Crystal  Space group  Method  Unit cell volume (Z = 4) [Å³]  Volume per atom [Å³]
potassium tetrafluoroborate (KBF4)  F-43m, No. 216  r2SCAN+rVV10  357.8  14.91